First-principles data

Sr2HfTiO6 (Fm-3m) by DFT-PBEsol → unit-cell volume 509.7 Å³, number of formula units Z 4, volume per atom 12.74 Å³
SrBaBr2 (R-3m) by DFT-PBEsol → unit-cell volume (hexagonal axes) 539.8 Å³, number of formula units Z 3, volume per atom 44.98 Å³
Be2SnGeSb2As2 (C2) by DFT-PBEsol → unit-cell volume 375.2 Å³, number of atoms in the cell 16, volume per atom 23.45 Å³
Na2Co5Ge4O14 (P-1) by PBE+U → unit-cell volume (25 atoms) 327.5 Å³
ScGa2AlN4 (Cm) by PET-MAD-S 1.6 (machine-learned potential) → unit-cell volume 189.9 Å³, number of formula units Z 2
Ba3Al2Bi4 (C2/m) by DFT-PBEsol → unit-cell volume 627.5 Å³, number of formula units Z 2
CaTiO3 (P4/mbm) by hybrid DFT (HSE06) → unit-cell volume 111.7 Å³, number of formula units Z 2
AgZn2InS4 (Pmn21) by DFT (r2SCAN) → unit-cell volume 351.2 Å³, number of formula units Z 2